First-principles data

According to DFT-r2SCAN, tetragonal ZnNi3Y2Si4 in P-4m2, No. 115 has a mean atoms-in-molecules (AIM) charge on Y of 1.72 e, a mean atoms-in-molecules (AIM) charge on Ni of -0.88 e, a mean atoms-in-molecules (AIM) charge on Zn of -0.04 e and a mean atoms-in-molecules (AIM) charge on Si of -0.19 e.
According to DFT-r2SCAN, orthorhombic InAu5Sc6 in Immm, No. 71 has a mean atoms-in-molecules (AIM) charge on Sc of 1.62 e, a mean atoms-in-molecules (AIM) charge on Au of -1.77 e and a mean atoms-in-molecules (AIM) charge on In of -0.85 e.